Simulation summary

compound; space group; system; method; result
orthorhombic Mn1 Pt2; Immm; fixed VPt2 cell; HSE06; lowest optical phonon at the zone centre (negative if imaginary) 98.64 cm⁻¹
CaAu8Sn3; R3m; -; r2SCAN; calculated band gap with spin-orbit coupling 0.00 eV